DFT results

| crystal | space group | functional | result |
|---|---|---|---|
| YLuTa2N4O2 | #42 | DFT (r2SCAN) | cell volume (40 atoms) 487.0 Å³; volume per atom 12.18 Å³ |
| K5Rb3Th2Se8 | #1 | DFT (r2SCAN) | cell volume 692.1 Å³; number of formula units Z 1 |
| Pd9CdIn2 | #164 | DFT-LDA | cell volume 182.6 Å³; number of atoms in the cell 12 |
| BiSb3P4Te4 | #1 | MACE-MPA-0+D3(BJ) (machine-learned potential) | cell volume 338.3 Å³; number of atoms in the cell 12 |
| Al | Im-3m | DFT (PBEsol) | cell volume 33.28 Å³; number of atoms in the cell 2; volume per atom 16.64 Å³ |
| thallium | #229 | DFT (PBE) | cell volume 62.76 Å³; number of atoms in the cell 2 |
| Mg3HgO4 | #44 | PET-MAD-S 1.6+D3(BJ) (machine-learned potential) | cell volume (16 atoms) 198.8 Å³ |
| bismuth | #51 | DFT (PBEsol) | cell volume 66.49 Å³; number of atoms in the cell 2 |
| Ho2Ni12Ge7 | P-6 | DFT (r2SCAN) | cell volume 281.4 Å³; number of atoms in the cell 21 |
| IrCoIn2 | #123 | MACE-MPA-0 (machine-learned potential) | cell volume 64.71 Å³; number of formula units Z 1 |
| hexagonal BaFeO3 | - | r2SCAN+U | cell volume (Z = 6) 385.2 Å³ |
| Sn3C2Ge | P3m1 | DFT (PBE) | cell volume (6 atoms) 123.0 Å³ |
| In4P3As | #166 | GFN1-xTB (tight binding) | cell volume (hexagonal axes) 476.2 Å³; number of formula units Z 3 |
| MnNiRh2 | #119 | DFT (r2SCAN) | cell volume (Z = 2) 103.7 Å³; volume per atom 12.96 Å³ |
| half-Heusler ScPtSb | - | DFT (r2SCAN) | cell volume (12 atoms) 256.3 Å³ |
| Ni4CdIn | #216 | DFT (r2SCAN) | cell volume (Z = 4) 322.3 Å³; volume per atom 13.43 Å³ |
| Ba2SrSeO6 | #148 | PET-MAD-S 1.6 (machine-learned potential) | cell volume (hexagonal axes, Z = 3) 439.9 Å³; volume per atom 14.66 Å³ |
| iron distannide | #123 | RPBE | cell volume (3 atoms) 64.03 Å³ |
| Y3InN4 | #65 | CHGNet 0.3.0 (machine-learned potential) | cell volume 232.0 Å³; number of formula units Z 2 |
| Co4Pd3Ni | #71 | MACE-MPA-0 (machine-learned potential) | cell volume (Z = 2) 204.9 Å³ |
| Hf2ZrRu3Fe3Si3 | #44 | hybrid DFT (HSE06) | cell volume 327.9 Å³; number of atoms in the cell 24 |
| Pb2TiCrO6 | #123 | DFT (PBE) | cell volume 120.9 Å³; number of atoms in the cell 10 |
| SnGe | #164 | DFT (PBEsol) | cell volume (4 atoms) 114.4 Å³ |
| LaTaAsO | #129 | DFT (PBEsol) | cell volume 150.7 Å³; number of atoms in the cell 8 |